DFT results

At the r2SCAN+U level, orthorhombic FrMgFeF6 (Imma) shows an electric field gradient (EFG) Vzz at iron nuclei of 4.27 ×10²¹ V/m² and an EFG asymmetry parameter η at the Fe site of 0.11.
At the r2SCAN level, tetragonal Sr2Ni3PdAs4 (P-4m2) shows an electric field gradient (EFG) Vzz at strontium nuclei of 0.29 ×10²¹ V/m², an EFG asymmetry parameter η at the Sr site of 0.86, a magnitude of the Sr quadrupole coupling constant of 2.10 MHz and a max. NQR freq. (Sr) of 0.329 MHz.
According to r2SCAN, monoclinic PdAu2Sn6 (C2/m) has an electric field gradient (EFG) Vzz at palladium nuclei of -4.15 ×10²¹ V/m², an EFG asymmetry parameter η at the Pd site of 0.20, a magnitude of the Pd quadrupole coupling constant of 66.2 MHz and a max. NQR freq. (Pd) of 19.7 MHz.
According to r2SCAN, Y3Pt2Ag (Cmmm) has an electric field gradient (EFG) Vzz at silver nuclei of -2.91 ×10²¹ V/m² and an EFG asymmetry parameter η at the Ag site of 0.72.
At the r2SCAN level, trigonal TlY(SO4)2 (P-3m1) shows an electric field gradient (EFG) Vzz at thallium nuclei of 0.173 ×10²¹ V/m², an EFG asymmetry parameter η at the Tl site of 0.00, an electric field gradient (EFG) Vzz at yttrium nuclei of -1.28 ×10²¹ V/m², an EFG asymmetry parameter η at the Y site of 0.00, an electric field gradient (EFG) Vzz at sulfur nuclei of -3.38 ×10²¹ V/m² and an EFG asymmetry parameter η at the S site of 0.00.
At the r2SCAN+rVV10 level, monoclinic K2Au2PaTe4 (C2/m) shows an electric field gradient (EFG) Vzz at potassium nuclei of 0.119 ×10²¹ V/m², an EFG asymmetry parameter η at the K site of 0.85, a magnitude of the K quadrupole coupling constant of 0.174 MHz and a max. NQR freq. (K) of 0.097 MHz.
At the r2SCAN+rVV10 level, monoclinic RbNaWS4 (P21/m) shows an electric field gradient (EFG) Vzz at rubidium nuclei of -1.95 ×10²¹ V/m², an EFG asymmetry parameter η at the Rb site of 0.60, a magnitude of the Rb quadrupole coupling constant of 6.29 MHz, a max. NQR freq. (Rb) of 3.33 MHz, an electric field gradient (EFG) Vzz at sodium nuclei of 0.49 ×10²¹ V/m² and an EFG asymmetry parameter η at the Na site of 0.41.
At the r2SCAN level, monoclinic NiRhCu (P21/m) shows an electric field gradient (EFG) Vzz at nickel nuclei of -2.32 ×10²¹ V/m², an EFG asymmetry parameter η at the Ni site of 0.61, a magnitude of the Ni quadrupole coupling constant of 9.11 MHz, a max. NQR freq. (Ni) of 4.82 MHz, an electric field gradient (EFG) Vzz at rhodium nuclei of -1.91 ×10²¹ V/m² and an EFG asymmetry parameter η at the Rh site of 0.16.
According to r2SCAN+rVV10, monoclinic C16H10F2N2 (P21/c) has an electric field gradient (EFG) Vzz at nitrogen nuclei of -10.4 ×10²¹ V/m², an EFG asymmetry parameter η at the N site of 0.41, a magnitude of the N quadrupole coupling constant of 5.14 MHz, a max. NQR freq. (N) of 4.37 MHz, an electric field gradient (EFG) Vzz at fluorine nuclei of 27.1 ×10²¹ V/m² and an EFG asymmetry parameter η at the F site of 0.19.
According to r2SCAN, CaAu6Zn6 (Immm) has an electric field gradient (EFG) Vzz at calcium nuclei of -0.38 ×10²¹ V/m², an EFG asymmetry parameter η at the Ca site of 0.08, a magnitude of the Ca quadrupole coupling constant of 0.375 MHz and a max. NQR freq. (Ca) of 0.080 MHz.
At the r2SCAN level, Ca2CuFeO3Se (P4/nmm) shows an electric field gradient (EFG) Vzz at copper nuclei of -0.63 ×10²¹ V/m², an EFG asymmetry parameter η at the Cu site of 0.00, a magnitude of the Cu quadrupole coupling constant of 3.36 MHz, a max. NQR freq. (Cu) of 1.68 MHz, an electric field gradient (EFG) Vzz at iron nuclei of 3.65 ×10²¹ V/m² and an EFG asymmetry parameter η at the Fe site of 0.00.
According to r2SCAN, cubic Hf3Au2Al (Fd-3m) has an electric field gradient (EFG) Vzz at aluminum nuclei of 0.40 ×10²¹ V/m² and an EFG asymmetry parameter η at the Al site of 0.00.
According to r2SCAN, trigonal NaAcRuH6 (P3m1) has an electric field gradient (EFG) Vzz at sodium nuclei of 1.61 ×10²¹ V/m², an EFG asymmetry parameter η at the Na site of 0.00, a magnitude of the Na quadrupole coupling constant of 4.05 MHz, a max. NQR freq. (Na) of 2.03 MHz, an electric field gradient (EFG) Vzz at actinium nuclei of 14.3 ×10²¹ V/m² and an EFG asymmetry parameter η at the Ac site of 0.00.
According to r2SCAN, tetragonal ZrNiIn5 (P4/mmm) has an electric field gradient (EFG) Vzz at zirconium nuclei of -1.67 ×10²¹ V/m², an EFG asymmetry parameter η at the Zr site of 0.00, a magnitude of the Zr quadrupole coupling constant of 7.12 MHz, a max. NQR freq. (Zr) of 2.14 MHz, an electric field gradient (EFG) Vzz at nickel nuclei of 0.42 ×10²¹ V/m² and an EFG asymmetry parameter η at the Ni site of 0.00.
At the r2SCAN+rVV10 level, monoclinic TlGeAsO4 (P21/m) shows an electric field gradient (EFG) Vzz at thallium nuclei of -12.6 ×10²¹ V/m², an EFG asymmetry parameter η at the Tl site of 0.94, an electric field gradient (EFG) Vzz at germanium nuclei of -10.8 ×10²¹ V/m², an EFG asymmetry parameter η at the Ge site of 0.12, a magnitude of the Ge quadrupole coupling constant of 51.0 MHz and a max. NQR freq. (Ge) of 8.49 MHz.
At the r2SCAN level, hexagonal Nb2Mn3Fe (P63/mmc) shows an electric field gradient (EFG) Vzz at niobium nuclei of 0.98 ×10²¹ V/m², an EFG asymmetry parameter η at the Nb site of 0.29, a magnitude of the Nb quadrupole coupling constant of 7.61 MHz, a max. NQR freq. (Nb) of 1.26 MHz, an electric field gradient (EFG) Vzz at manganese nuclei of -1.97 ×10²¹ V/m² and an EFG asymmetry parameter η at the Mn site of 0.70.
According to r2SCAN, monoclinic Mg3Hf2TaN6 (C2/m) has an electric field gradient (EFG) Vzz at hafnium nuclei of 2.51 ×10²¹ V/m², an EFG asymmetry parameter η at the Hf site of 0.25, a magnitude of the Hf quadrupole coupling constant of 204 MHz, a max. NQR freq. (Hf) of 43.5 MHz, an electric field gradient (EFG) Vzz at tantalum nuclei of 5.93 ×10²¹ V/m² and an EFG asymmetry parameter η at the Ta site of 0.74.
At the r2SCAN+rVV10 level, tetragonal BaCoGe (P4/nmm) shows an electric field gradient (EFG) Vzz at barium nuclei of -7.98 ×10²¹ V/m², an EFG asymmetry parameter η at the Ba site of 0.15, a magnitude of the Ba quadrupole coupling constant of 45.5 MHz, a max. NQR freq. (Ba) of 22.9 MHz, an electric field gradient (EFG) Vzz at cobalt nuclei of 1.23 ×10²¹ V/m² and an EFG asymmetry parameter η at the Co site of 0.54.
At the r2SCAN+rVV10 level, KYMgSe3 (Cmcm) shows an electric field gradient (EFG) Vzz at magnesium nuclei of -1.15 ×10²¹ V/m², an EFG asymmetry parameter η at the Mg site of 0.01, a magnitude of the Mg quadrupole coupling constant of 5.52 MHz and a max. NQR freq. (Mg) of 1.66 MHz.
According to r2SCAN, tetragonal Ca2MgPd4Si3 (P-4m2) has an electric field gradient (EFG) Vzz at calcium nuclei of 1.11 ×10²¹ V/m², an EFG asymmetry parameter η at the Ca site of 0.03, a magnitude of the Ca quadrupole coupling constant of 1.10 MHz, a max. NQR freq. (Ca) of 0.235 MHz, an electric field gradient (EFG) Vzz at magnesium nuclei of 0.70 ×10²¹ V/m² and an EFG asymmetry parameter η at the Mg site of 0.00.
At the r2SCAN+rVV10 level, monoclinic C12H8Cl2CuN4 (P21/c) shows an electric field gradient (EFG) Vzz at copper nuclei of -11.2 ×10²¹ V/m², an EFG asymmetry parameter η at the Cu site of 0.13, a magnitude of the Cu quadrupole coupling constant of 59.3 MHz, a max. NQR freq. (Cu) of 29.8 MHz, an electric field gradient (EFG) Vzz at chlorine nuclei of 11.4 ×10²¹ V/m² and an EFG asymmetry parameter η at the Cl site of 0.40.
At the r2SCAN level, monoclinic LiSbSeS (Cc) shows an electric field gradient (EFG) Vzz at lithium nuclei of 0.05 ×10²¹ V/m², an EFG asymmetry parameter η at the Li site of 0.33, a magnitude of the Li quadrupole coupling constant of 0.049 MHz, a max. NQR freq. (Li) of 0.025 MHz, an electric field gradient (EFG) Vzz at antimony nuclei of -23.6 ×10²¹ V/m² and an EFG asymmetry parameter η at the Sb site of 0.13.
According to r2SCAN+rVV10, cubic CuAlCr4Te8 (F-43m) has an electric field gradient (EFG) Vzz at copper nuclei of 0.062 ×10²¹ V/m², an EFG asymmetry parameter η at the Cu site of 0.00, a magnitude of the Cu quadrupole coupling constant of 0.329 MHz, a max. NQR freq. (Cu) of 0.164 MHz, an electric field gradient (EFG) Vzz at aluminum nuclei of 0.006 ×10²¹ V/m² and an EFG asymmetry parameter η at the Al site of 0.00.
According to r2SCAN, rhombohedral La2Rh5Zn12 (R-3m) has an electric field gradient (EFG) Vzz at lanthanum nuclei of 0.24 ×10²¹ V/m², an EFG asymmetry parameter η at the La site of 0.00, a magnitude of the La quadrupole coupling constant of 1.19 MHz and a max. NQR freq. (La) of 0.255 MHz.